Computed values

CaCr₂O₄ (No. 59) / r2SCAN+U and HSE06 / strongest infrared line: 471 cm-1 / strongest infrared line's intensity: 1578 km/mol / total infrared intensity: 4806 km/mol / highest polar longitudinal frequency: 717 cm-1
AuCl₅ (No. 63) / r2SCAN+rVV10 / electron mass (along a): 0.24 m_e / electron mass (along c): 0.90 m_e / electron mass (along b): 8.3 m_e